FeH$_{5}$Lu (Cmcm, #63) by DFT (r2SCAN) -> lutetium 5d occupation number per atom 2.0, band center ε_5d − E$_{VBM}$ of occupied Lu states -3.97 eV, lutetium 4f occupation number per atom 14, band center ε_4f − E$_{VBM}$ of occupied Lu states -4.31 eV, iron 3d occupation number per atom 7.1, band center ε_3d − E$_{VBM}$ of occupied Fe states -1.22 eV
As$_{4}$Co$_{3}$La$_{2}$Rh (P$\bar{4}$m2, #115) by DFT (r2SCAN) -> lanthanum 5d occupation number per atom 2.3, lanthanum 4f occupation number per atom 0.2, lanthanum 4f band centre (filled states only, Fermi level at zero) -1.87 eV, cobalt 3d occupation number per atom 7.9, cobalt 3d band centre (filled states only, Fermi level at zero) -1.72 eV, rhodium 4d occupation number per atom 8.4